Calculated properties

| Formula | Space group | Theory | Result |
|---|---|---|---|
| YSc2Sn | P4/mmm | r2SCAN meta-GGA | Y 4d electron count per atom (filled states) 2.3; occupied Y 4d band centre relative to EF -1.60 eV; Sc 3d electron count per atom (filled states) 1.8; occupied Sc 3d band centre relative to EF -1.17 eV; Sn 5s electron count per atom (filled states) 1.4; occupied Sn 5s band centre relative to EF -7.78 eV |
| Ba3AuGa | Fmmm | r2SCAN meta-GGA | Ga 4p electron count per atom (filled states) 3.1; occupied Ga 4p band centre relative to EF -1.10 eV |
| Y3RuBr3 | P21/m | r²SCAN+rVV10 | Y 4d electron count per atom (filled states) 1.8; occupied Y 4d band centre relative to EF -2.56 eV; Ru 4d electron count per atom (filled states) 7.4; occupied Ru 4d band centre relative to EF -2.10 eV; Br 4p electron count per atom (filled states) 5.4; occupied Br 4p band centre relative to EF -5.61 eV |
| VAuGa | P4/nmm | r2SCAN meta-GGA | V 3d electron count per atom (filled states) 4.0; occupied V 3d band centre relative to EF -1.40 eV; Au 5d electron count per atom (filled states) 9.6; occupied Au 5d band centre relative to EF -4.90 eV; Ga 4s electron count per atom (filled states) 1.2; occupied Ga 4s band centre relative to EF -7.19 eV |
| Mg4ZnO4(OH)2 | P-3m1 | r²SCAN+rVV10 | Zn 3d electron count per atom (filled states) 9.9; occupied Zn 3d band centre relative to the VBM -4.23 eV; O 2p electron count per atom (filled states) 5.4; occupied O 2p band centre relative to the VBM -2.53 eV; H 1s electron count per atom (filled states) 0.3; occupied H 1s band centre relative to the VBM -6.61 eV |
| La(BF4)3 | P63/m | r2SCAN meta-GGA | La 5d electron count per atom (filled states) 0.8; occupied La 5d band centre relative to the VBM -3.58 eV; La 4f electron count per atom (filled states) 0.2; occupied La 4f band centre relative to the VBM -2.57 eV; B 2p electron count per atom (filled states) 0.8; occupied B 2p band centre relative to the VBM -4.40 eV |
| YMnTe3 | P21/m | r²SCAN+rVV10 | Y 4d electron count per atom (filled states) 2.0; Mn 3d electron count per atom (filled states) 5.4; occupied Mn 3d band centre relative to EF -3.50 eV; Te 5s electron count per atom (filled states) 1.8; occupied Te 5s band centre relative to EF -11.16 eV; Te 5p electron count per atom (filled states) 4.6 |
| AgMnIO6 | P312 | r2SCAN meta-GGA | Ag 4d electron count per atom (filled states) 9.8; occupied Ag 4d band centre relative to the VBM -1.32 eV; Mn 3d electron count per atom (filled states) 4.8; occupied Mn 3d band centre relative to the VBM -4.08 eV; I 5p electron count per atom (filled states) 1.5; occupied I 5p band centre relative to the VBM -7.68 eV |
| CsB3H8 | Cmcm | r2SCAN meta-GGA | Cs 5p electron count per atom (filled states) 6.0; occupied Cs 5p band centre relative to the VBM -5.97 eV; B 2p electron count per atom (filled states) 2.6; occupied B 2p band centre relative to the VBM -1.91 eV; H 1s electron count per atom (filled states) 0.9; occupied H 1s band centre relative to the VBM -2.55 eV |
| CaPdP | I41md | r2SCAN meta-GGA | Pd 4d electron count per atom (filled states) 9.4; occupied Pd 4d band centre relative to EF -3.55 eV; P 3p electron count per atom (filled states) 4.2; occupied P 3p band centre relative to EF -3.14 eV |
| Lu5Y3O12 | I212121 | r2SCAN meta-GGA | Lu 5d electron count per atom (filled states) 1.2; occupied Lu 5d band centre relative to the VBM -2.38 eV; Lu 4f electron count per atom (filled states) 14; occupied Lu 4f band centre relative to the VBM -1.52 eV; Y 4d electron count per atom (filled states) 1.2; occupied Y 4d band centre relative to the VBM -2.40 eV |
| Ga2AlTe3 | C2/m | r²SCAN+rVV10 | Te 5p electron count per atom (filled states) 4.2; occupied Te 5p band centre relative to the VBM -2.77 eV |